Calculated properties

- F-43m AlP(110) on Pmc21 InGaN2(100) [wurtzite (11-20)]: r2SCAN+rVV10 work of separation per unit area 1.66 J/m², shortest film–substrate distance 1.81 angstrom, interface dipole Δ 1.37 eV
- bismite-structured Bi$_{2}$O$_{3}$($\bar{1}$01) with a Ni(111) overlayer: r2SCAN+rVV10 (remark: this method failed a lab check: a work of adhesion's change between two substrates) interface separation energy 1.12 J/m², work of adhesion W$_{ad}$ (at most 2γ_metal) 1.12 J/m², Young contact angle θ$_{Y}$ 123 °
- Mo$_{2}$B(211) on Ru(0001): r2SCAN+rVV10 work of separation per unit area 5.54 J/m², shortest film–substrate distance 2.15 angstrom, work function of Mo$_{2}$B minus that of Ru -0.432 eV
- GeSb$_{2}$Te$_{4}$(0001) on MgSe(100): r2SCAN+rVV10 work of separation per unit area 0.335 J/m², shortest film–substrate distance 3.23 angstrom, interface dipole Δ -0.0182 eV
- P4/nmm LaCuOS(102) on F-43m SiGe(110): r2SCAN+rVV10 work of separation per unit area 1.51 J/m², shortest film–substrate distance 1.68 angstrom, interface dipole Δ -1.29 eV
- NiAl(110) on CuBSe$_{2}$(110): r2SCAN+rVV10 (remark: this method failed a lab check: work of separation) work of separation per unit area 1.14 J/m²
- Pnnm RuAs2(010) on Pna21 CdP2(100): r2SCAN+rVV10 work of separation per unit area 1.01 J/m², shortest film–substrate distance 2.48 angstrom, interface dipole Δ 0.92 eV
- NiSb(10$\bar{1}$1) on WN(10$\bar{1}$0): r2SCAN+rVV10 work of separation per unit area 1.74 J/m², shortest film–substrate distance 1.94 angstrom, work function of NiSb minus that of WN -0.594 eV
- hexagonal Si$_{3}$N$_{4}$(10$\bar{1}$0) on BaSe$_{3}$(101): r2SCAN+rVV10 work of separation per unit area 1.62 J/m², shortest film–substrate distance 1.84 angstrom, interface dipole Δ 2.16 eV
- Ni$_{3}$Se$_{2}$(01$\bar{1}$2) on t-ZrO$_{2}$(100), lattice match 2: r2SCAN+rVV10 (remark: this method failed a lab check: work of separation) work of separation per unit area 0.326 J/m²
- RuO$_{2}$(110) on WP$_{2}$(010): r2SCAN+rVV10 work of separation per unit area 1.83 J/m², shortest film–substrate distance 1.57 angstrom, work function of RuO$_{2}$ minus that of WP$_{2}$ 0.499 eV
- NbAu$_{2}$(10$\bar{1}$0) on MnPd(101): r2SCAN+rVV10 work of separation per unit area 3.55 J/m², shortest film–substrate distance 2.61 angstrom, work function of NbAu$_{2}$ minus that of MnPd 0.539 eV
- Nb$_{2}$AlC(0001) on LiF(100), lattice match 2: r2SCAN+rVV10 (remark: this method failed a lab check: work of separation) work of separation per unit area 0.568 J/m²
- LaP(100) on AgInO$_{2}$(01$\bar{1}$2): r2SCAN+rVV10 work of separation per unit area 1.06 J/m², shortest film–substrate distance 2.31 angstrom, interface dipole Δ -0.72 eV
- MnP-structured PtSi(011) with a Sr(111) overlayer: r2SCAN+rVV10 (remark: this method failed its lab check) interface separation energy 2.51 J/m², Young contact angle θ$_{Y}$ 0 °
- P63/mmc CaIn2P2(0001) on R-3m GaGeTe(0001): r2SCAN+rVV10 work of separation per unit area 0.903 J/m², shortest film–substrate distance 3.35 angstrom, interface dipole Δ 0.0701 eV
- tetragonal GeO$_{2}$(100) on ScN(100): r2SCAN+rVV10 work of separation per unit area 0.67 J/m², shortest film–substrate distance 2.25 angstrom, interface dipole Δ 2.39 eV
- BaS(100) on CuInO$_{2}$(01$\bar{1}$2): r2SCAN+rVV10 work of separation per unit area 0.763 J/m², shortest film–substrate distance 2.62 angstrom, interface dipole Δ -1.19 eV
- triclinic HfZrO$_{4}$(001) [baddeleyite (001)] on WO$_{3}$(001): r2SCAN+rVV10 work of separation per unit area 1.52 J/m², shortest film–substrate distance 1.88 angstrom
- Pt$_{2}$Te$_{3}$(0001) on Ir(110), lattice match 3: r2SCAN+rVV10 work of separation per unit area 2.22 J/m², shortest film–substrate distance 2.48 angstrom, work function of Pt$_{2}$Te$_{3}$ minus that of Ir -0.460 eV
- P4/nmm ZrSiS(001) on I4/mcm Ta2Ni(110): r2SCAN+rVV10 work of separation per unit area 2.88 J/m², shortest film–substrate distance 2.44 angstrom, work function of ZrSiS minus that of Ta$_{2}$Ni 0.86 eV
- P-3m1 SrMg2Sb2(0001) on P21/c ZrO2(110): r2SCAN+rVV10 work of separation per unit area 1.18 J/m², shortest film–substrate distance 1.93 angstrom, interface dipole Δ 1.06 eV
- LiCl(100) on CuBr(100): r2SCAN+rVV10 work of separation per unit area 0.209 J/m², shortest film–substrate distance 2.44 angstrom, interface dipole Δ -0.491 eV
- Mg$_{3}$NF$_{3}$(100) on GaAs(100), lattice match 2: r2SCAN+rVV10 work of separation per unit area 1.04 J/m², shortest film–substrate distance 1.99 angstrom, interface dipole Δ -1.94 eV
- PbF$_{4}$(001) on cubic CdS(100): r2SCAN+rVV10 work of separation per unit area 2.06 J/m², shortest film–substrate distance 2.14 angstrom, interface dipole Δ 1.21 eV
- Pnma CaMnO3(001) on R-3m CaCN2(01-12): r2SCAN+rVV10 work of separation per unit area 1.27 J/m², shortest film–substrate distance 2.28 angstrom, interface dipole Δ 0.37 eV
- Pnma InSbS3(001) on R-3 ZnPtF6(01-12): r2SCAN+rVV10 work of separation per unit area 0.193 J/m², shortest film–substrate distance 2.70 angstrom, interface dipole Δ -0.438 eV
- CuAlSe$_{2}$(101) on MnO$_{2}$(110): r2SCAN+rVV10 work of separation per unit area 1.65 J/m², shortest film–substrate distance 1.80 angstrom, interface dipole Δ -1.78 eV
- Hf-ended orthorhombic perovskite-structured SrHfO$_{3}$(101) with a Pd(111) overlayer: r2SCAN+rVV10 (remark: this method failed a lab check: a work of adhesion's change between two substrates) interface separation energy 1.48 J/m², work of adhesion W$_{ad}$ (at most 2γ_metal) 1.48 J/m², Young contact angle θ$_{Y}$ 103 °
- WC(11$\bar{2}$0) on monoclinic MoO$_{2}$(100): r2SCAN+rVV10 work of separation per unit area 3.11 J/m², shortest film–substrate distance 1.96 angstrom, work function of WC minus that of MoO$_{2}$ 0.37 eV
- AgAlSe$_{2}$(101) on YInO$_{3}$(10$\bar{1}$0): r2SCAN+rVV10 work of separation per unit area 1.00 J/m², shortest film–substrate distance 1.74 angstrom, interface dipole Δ 1.81 eV
- N-ended TaN(10$\bar{1}$2) (tungsten carbide type) with a Sb(0001) overlayer: r2SCAN+rVV10 interface separation energy 0.56 J/m², work of adhesion W$_{ad}$ (at most 2γ_metal) 0.56 J/m², interlayer distance at the interface 2.03 angstrom